ZnSiO3 (C2/m) was studied in DFT (r2SCAN), where its average Si-site bond length (6 nearest neighbors) equals 1.817 Å.